According to r²SCAN+U, monoclinic CoMnSc2O6 [P2_1/c] has a m*_DOS (electrons) of 5.6 m₀, a conduction-band effective DOS at 300 K of 3.3e+20 cm⁻³, a ΔE to next CB (same spin) of 0.00 eV, an exchange splitting between the conduction band minima of the two spin channels of 0.70 eV, an effective mass of holes of 1.8 m₀ and a valence-band density-of-states effective mass of 2.4 m₀.
At the r²SCAN+rVV10 level, monoclinic C11H17NO4 [Cc] shows a m*_DOS (electrons) of 10 m₀, a conduction-band effective DOS at 300 K of 8.1e+20 cm⁻³, an energy difference between the first and second conduction bands of 0.00 eV, an effective mass of holes of 7.4 m₀, a valence-band density-of-states effective mass of 7.4 m₀ and a valence-band effective DOS at 300 K of 5e+20 cm⁻³.
According to r²SCAN+U, hexagonal Ba3NiSb2O9 [P6_3/mmc] has a m*_DOS (electrons) of 0.37 m₀, a conduction-band effective DOS at 300 K of 5.7e+18 cm⁻³, a ΔE to next CB (same spin) of 0.40 eV, an effective mass of holes of 2.1 m₀, a valence-band density-of-states effective mass of 5.4 m₀ and a valence-band effective DOS at 300 K of 3.2e+20 cm⁻³.
According to r²SCAN+rVV10, tetragonal C12H10CdN2O4 [I4_122] has a m*_DOS (electrons) of 2.2 m₀, a conduction-band effective DOS at 300 K of 8.4e+19 cm⁻³, an energy difference between the first and second conduction bands of 0.05 eV, an effective mass of holes of 4.4 m₀, a valence-band density-of-states effective mass of 4.8 m₀ and a valence-band effective DOS at 300 K of 2.7e+20 cm⁻³.
At the DFT (r2SCAN) level, trigonal PbCdZnF6 [P-31c] shows a m*_DOS (electrons) of 0.63 m₀, a conduction-band effective DOS at 300 K of 1.2e+19 cm⁻³, an energy difference between the first and second conduction bands of 0.82 eV, an effective mass of holes of 1.4 m₀, a valence-band density-of-states effective mass of 2.1 m₀ and a valence-band effective DOS at 300 K of 7.6e+19 cm⁻³.
According to r²SCAN+rVV10, trigonal Rb3KW2S8 [P-3m1] has a m*_DOS (electrons) of 5.0 m₀, a conduction-band effective DOS at 300 K of 2.8e+20 cm⁻³, an energy difference between the first and second conduction bands of 0.06 eV, an effective mass of holes of 2.1 m₀, a valence-band density-of-states effective mass of 4.0 m₀ and a valence-band effective DOS at 300 K of 2e+20 cm⁻³.
According to DFT (r2SCAN), Mg4Nb2O9 [P-3c1] has a m*_DOS (electrons) of 1.6 m₀, a conduction-band effective DOS at 300 K of 5.2e+19 cm⁻³, an energy difference between the first and second conduction bands of 0.15 eV, an effective mass of holes of 3.4 m₀, a valence-band density-of-states effective mass of 7.3 m₀ and a valence-band effective DOS at 300 K of 4.9e+20 cm⁻³.
At the r²SCAN+U+rVV10 level, rhombohedral TlMoCl6 [R-3m] shows a m*_DOS (electrons) of 7.7 m₀, a conduction-band effective DOS at 300 K of 5.4e+20 cm⁻³, a ΔE to next CB (same spin) of 0.00 eV, an exchange splitting between the conduction band minima of the two spin channels of 0.76 eV, an effective mass of holes of 1.5 m₀ and a valence-band density-of-states effective mass of 1.4 m₀.